HSE06 hybrid DFT gives Rh$_{2}$(SeO$_{3}$)$_{3}$ (space group P6$_{3}$/m, hexagonal) a theoretical band gap of 3.40 eV.
HSE06 hybrid DFT predicts that the La-Rh-Cu-Sn compound La$_{2}$Rh$_{3}$CuSn$_{4}$ (space group P$\bar{4}$m2, tetragonal) has a theoretical band gap of 0.00 eV.
rev-vdW-DF2 gives the tantalum rhodium telluride TaRhTe$_{2}$ (space group Pmna, orthorhombic) a theoretical band gap of 0.00 eV.
HSE06 hybrid DFT gives MgHg$_{2}$SSe$_{2}$ (space group Immm, orthorhombic) (fixed MgCd$_{2}$SSe$_{2}$ cell) a theoretical band gap of 0.00 eV.
HSE06 hybrid DFT predicts that LiDyRhSb (space group F-43m) (remark: 4f levels left out) has a theoretical band gap of 1.05 eV.
HSE06 hybrid DFT predicts that NaYbAs$_{2}$O$_{7}$ (space group C2, monoclinic) has a theoretical band gap of 5.21 eV.
HSEsol gives Rb$_{2}$ZnSb$_{2}$Te$_{5}$ (space group Pnma, orthorhombic) a theoretical band gap of 1.16 eV.
r²SCAN+U gives NiIrO4 (space group I41md) a theoretical band gap of 0.00 eV.
HSE06 hybrid DFT predicts that the scandium osmium oxide Sc$_{6}$OsO$_{12}$ (space group R$\bar{3}$, rhombohedral) has a theoretical band gap of 1.39 eV.
r2SCAN meta-GGA predicts that the lutetium thallium carbide Lu$_{2}$TlC (space group P6$_{3}$/mmc, hexagonal) has a theoretical band gap of 0.00 eV.
r²SCAN+rVV10 predicts that the bismuth telluride Bi$_{3}$Te$_{4}$ (space group C2/m, monoclinic) has a theoretical band gap of 0.00 eV.
r2SCAN meta-GGA gives the Mg-Ti-Au compound Mg$_{2}$TiAu$_{3}$ (space group P4/mmm, tetragonal) a theoretical band gap of 0.00 eV.
HSE06 hybrid DFT predicts that the potassium copper neptunium sulfide K$_{2}$Cu$_{2}$NpS$_{4}$ (space group C2/m, monoclinic) has a theoretical band gap of 1.48 eV.
r2SCAN meta-GGA gives the Pt-Cu-Zn compound PtCu$_{15}$Zn$_{4}$ (space group P4/mmm, tetragonal) a theoretical band gap of 0.00 eV.
vdW-DF-cx gives the Rh-Co compound RhCo (space group Pm$\bar{3}$m, cubic) a theoretical band gap of 0.00 eV.
r2SCAN meta-GGA predicts that the Pt-Cu-Zn compound PtCu$_{4}$Zn$_{3}$ (space group Pmma, orthorhombic) has a theoretical band gap of 0.00 eV.
r2SCAN meta-GGA gives the platinum palladium nickel silicide PtPdNiSi$_{3}$ (space group Pm, monoclinic) a theoretical band gap of 0.00 eV.
HSE06 hybrid DFT predicts that Ir4BiAs3S4 (space group R3) has a theoretical band gap of 2.05 eV.
r2SCAN meta-GGA gives the (11$\bar{2}$0) facet of Sr-Cu-Bi compound SrCuBi (space group P$\bar{6}$m2, hexagonal) (thickness t = 13.6 Å) a theoretical band gap of 0.00 eV.
HSE06 hybrid DFT predicts that YVSeS$_{3}$ (space group P$\bar{1}$, triclinic) has a theoretical band gap of 1.83 eV.
HSE06 hybrid DFT predicts that the thallium cadmium tin bromide Tl$_{2}$CdSnBr$_{6}$ (space group R3, rhombohedral) has a theoretical band gap of 2.42 eV.
r²SCAN+rVV10 gives the potassium lanthanum cadmium telluride KLaCd$_{2}$Te$_{4}$ (space group P$\bar{3}$m1, trigonal) a theoretical band gap of 1.52 eV.
HSE06 hybrid DFT gives GdNpPO (space group Pmc2$_{1}$, orthorhombic) a theoretical band gap of 0.42 eV.
r²SCAN+SOC predicts that the barium arsenide Ba$_{2}$As (space group Fm$\bar{3}$m, cubic) has a theoretical band gap of 0.00 eV.
r²SCAN+rVV10 gives the magnesium iridium bromide MgIrBr$_{6}$ (space group C2/m, monoclinic) a theoretical band gap of 0.09 eV.
r2SCAN meta-GGA predicts that the Sc-Ru-Ga compound ScRuGa (space group P$\bar{6}$2m, hexagonal) has a theoretical band gap of 0.00 eV.
r2SCAN meta-GGA gives the gallium aluminum phosphide GaAl$_{5}$P$_{6}$ (space group Pmm2, orthorhombic) (fixed GaAl$_{5}$As$_{6}$ cell) a theoretical band gap of 2.08 eV.
r²SCAN+rVV10 predicts that the mercury niobium chloride HgNbCl$_{4}$ (space group P4/mcc, tetragonal) has a theoretical band gap of 0.00 eV.
r2SCAN meta-GGA gives the bismuth titanium oxide Bi$_{3}$TiO$_{7}$ (space group C222$_{1}$, orthorhombic) a theoretical band gap of 0.00 eV.
HSE06 hybrid DFT gives NaPb2NpTe4 (space group P2/m) a theoretical band gap of 1.67 eV.
r2SCAN meta-GGA predicts that the copper nickel selenide Cu$_{3}$NiSe$_{4}$ (space group I$\bar{4}$2m, tetragonal) has a theoretical band gap of 0.00 eV.
HSE06 hybrid DFT gives RhPd2In3 (space group P4/mmm) a theoretical band gap of 0.00 eV.